- HfZrPt (space group Fmmm): r2SCAN 5d-projected electron count per Hf site in the occupied bands 3.0, E_F-referenced center of mass of the occupied Hf 5d partial DOS -1.95 eV, 4d-projected electron count per Zr site in the occupied bands 3.1, E_F-referenced center of mass of the occupied Zr 4d partial DOS -1.61 eV, 5d-projected electron count per Pt site in the occupied bands 8.8, E_F-referenced center of mass of the occupied Pt 5d partial DOS -4.29 eV
- B3 aluminium antimonide: PBEsol, with HSE06's band energies acoustic scattering fraction of the p-type resistivity ρ_ac/ρ (nearest 5%) 30 %, hole transport relaxation time τ_h 120 fs, hole mobility along the highest-mobility axis (full matrix elements) 540 cm²/(V s), thermopower magnitude at a hole density of 10¹⁸ cm⁻³ from the same model 370 μV/K, m*_DOS,h (HSE06 bands) 0.61 m0, weighted hole mobility μ(m*_DOS/m_e)^(3/2) 250 cm²/(V s)
- Er3Si5 on GaSb(001): r2SCAN specific interfacial energy 0.44 J/m2
- Hg2P2O7·2H2O (space group P-1), C on O's site, site 2i at 0.16 0.76 0.02: r2SCAN with HSE06 band edges (+2/+1) double donor level above the valence band 1.69 eV, (+2/+1) double donor level below the conduction band 2.08 eV, (+1/0) donor level above the valence band 1.76 eV, (+1/0) donor level below the conduction band 2.02 eV, (0/−2) transition level above the valence band 2.59 eV, (0/−2) transition level below the conduction band 1.19 eV
- mercury phosphide HgP2 (space group Pna21, #33): r2SCAN stiffness coefficient c11 110 GPa, stiffness coefficient c12 48.9 GPa, stiffness coefficient c13 44.9 GPa, stiffness coefficient c22 88.0 GPa, stiffness coefficient c23 44.5 GPa, stiffness coefficient c33 93.5 GPa
- strontium palladium gold germanide Sr2PdAu3Ge4 (space group P-4m2, #115): r2SCAN average Bader charge of Sr 1.44 e, average Bader charge of Pd -0.53 e, average Bader charge of Au -0.91 e, average Bader charge of Ge 0.09 e
- LaAuAl6 (space group P4/mmm): r2SCAN number of interstitial electrons per formula unit 0.59
- strontium zirconium bromide SrZrBr6 (space group C2/m, #12): r2SCAN+rVV10 energy above the convex hull 41 meV per atom, cohesion energy 3.96 eV per atom, density 4.04 g/cm³
- potassium sodium iodide K2NaI3 (space group Immm, #71): PBEsol ε_s 7.8
- gamma-YDS (space group P21/c, #14): G0W0@r2SCAN computed G0W0 band gap 7.76 eV
- Sr-Cu-Ga compound SrCu4Ga2 (space group I4/mcm, #140): r2SCAN imaginary part of the dielectric constant due to interband transitions at 3 eV 12, imaginary part of the dielectric constant due to interband transitions at 5 eV 5.3
- Ge2 Se1 Te1 (space group Pm, #6): HSE06 with spin-orbit coupling HSE06+SOC band gap 0.09 eV, spin splitting at the top of the valence band with the HSE06 hybrid functional 173 meV, CBM spin splitting (HSE06) 7 meV, coefficient of the k-linear term in the conduction-band-edge spin splitting calculated with HSE06 0.55 eV Å, Rashba-like share of the spin pattern at the bottom of the conduction band (HSE06 hybrid functional) 88 %, single-axis share of the spin texture at the conduction band minimum in HSE06 82 %